DFT results

Ni₃Si–SiGe(110) interface | r²SCAN with HSE06 band edges | electron barrier 0.67 eV | hole barrier 0.37 eV
Ca2Mg2Zn (space group Cmc21) | r²SCAN | electrons per atom (filled shells, Zn 3d) 10 | band centre from the Fermi level (filled shells, Zn 3d) -7.22 eV
Mg₁₆Al₁₂F (space group Cm) | r²SCAN | states at the Fermi level 0.31 per eV per atom
(011̄2)-oriented WTeO₆ surface (space group R3̄), half a plane of O termination above 2 O and WTe, from the bulk band edges | HSE06 | surface ionization energy 9.42 eV
spinel Cu2GeO4 (space group I41/amd), (001) surface, ending in half a plane of Cu over 2 O | r²SCAN | outer atoms move out from slab middle (Cu) -0.81 Å
Os₃O₆Br₅Cl (space group Fmm2), uniaxial strain ∥ [100]: +2% | r²SCAN+D3(BJ) | density of states within about 0.4 eV of the Fermi level 0.665 states/eV per atom | uniaxial stress, positive in tension 2.547 GPa
Y₂PtSi₂ (space group P4/mbm) | r²SCAN | mean interband ε2 from 800 to 2500 nm 16
(100)-oriented sulvanite-type copper niobium selenide surface, half a plane of Cu termination above 2 Se, from the bulk band edges | HSE06 | surface ionization energy 5.12 eV
MnCo2Al (space group Fm-3m), +0.8% biaxial strain in the (001) plane | HSE06 (remark: doubtful) | lowest optical phonon at the zone centre (negative if imaginary) 176.6 cm⁻¹
SrCu₃Si (space group Imma) | r²SCAN | field gradient Vzz (Sr) -2.06 ×10²¹ V/m² | field gradient's asymmetry (Sr) 0.84 | quadrupole coupling size (Sr) 15.2 MHz | highest NQR line (Sr) 2.38 MHz | field gradient Vzz (Si) 1.33 ×10²¹ V/m² | field gradient's asymmetry (Si) 0.17
C₁₅H₁₅FN₂O₃ (space group P1̄) | r²SCAN+rVV10 | energy above hull 196 meV/atom | cohesive energy 5.01 eV/atom | density 1.49 g/cm³
Zr₂Ti₅Co₂Rh (space group P4/mbm) | r²SCAN | field gradient Vzz (Zr) -5.39 ×10²¹ V/m² | field gradient's asymmetry (Zr) 0.11 | quadrupole coupling size (Zr) 22.9 MHz | highest NQR line (Zr) 6.86 MHz | field gradient Vzz (Co) 8.17 ×10²¹ V/m² | field gradient's asymmetry (Co) 0.11
Y₅Ir₄Si₁₀ (space group P4/mbm) | r²SCAN | volume 17.8 Å³ per atom
Hf₂Au–diamond(110) interface | r²SCAN | interface energy 2.75 J/m²
GaTeF (space group Pm), interstitial H, in the growth that favours it most | r²SCAN+rVV10 with HSE06 band edges | formation energy with Fermi level in mid gap 1.07 eV
Hg₃S₂ (space group Fdd2) | r²SCAN+rVV10 | volume 26.6 Å³ per atom